{"compound": "CdNiS₂O₈", "space_group": "No. 164", "method": "r²SCAN+U", "electron effective mass m* [m_e]": 2.60}
{"compound": "HfSb (hafnium antimonide)", "space_group": "No. 194", "method": "DFT-r2SCAN", "σ_abs/V for a small spherical nanoparticle in water at λ = 400–700 nm [μm²/μm³]": 14, "σ_abs/V for a small spherical nanoparticle in water at λ = 700–1350 nm [μm²/μm³]": 7.4}
{"compound": "GaAlO2", "space_group": "R-3m", "system": "-2.4% uniaxial strain along [1-100]", "method": "DFT-PBEsol", "lowest zone-centre optic mode frequency (negative when imaginary) [1/cm]": 108.9}
{"compound": "Ti-Ta-Nb-Ir compound TiTaNbIr", "space_group": "No. 216", "system": "-0.5% biaxial strain parallel to (001)", "method": "DFT-PBEsol", "lowest zone-centre optic mode frequency (negative when imaginary) [1/cm]": 158.4}
{"compound": "AlTaO₄ (aluminum tantalum oxide)", "space_group": "No. 12", "method": "DFT-r2SCAN", "remark": "without LO-TO splitting", "maximum zone-center phonon frequency (no LO-TO splitting) [1/cm]": 954}
{"compound": "Ag₂ZrP₂ (silver zirconium phosphide)", "space_group": "No. 164", "method": "PET-OMat-S (machine-learned potential)", "remark": "without LO-TO splitting", "maximum zone-center phonon frequency (no LO-TO splitting) [1/cm]": 274}
{"compound": "RbPbTiCl₆ (rubidium lead titanium chloride)", "space_group": "No. 1", "method": "DFT-HSE06", "calculated energy band gap [eV]": 2.69}
{"compound": "Sc-Ni-Sn compound ScNiSn", "space_group": "No. 62", "method": "DFT-r2SCAN", "σ_abs/V for a small spherical nanoparticle in water at λ = 400–700 nm [μm²/μm³]": 16, "σ_abs/V for a small spherical nanoparticle in water at λ = 700–1350 nm [μm²/μm³]": 6.7}